Calculated properties

1. ZnCu2GeSe2STe (P1, no. 1): r2SCAN mean Se–neighbor distance (4 nearest neighbors) 2.437 Å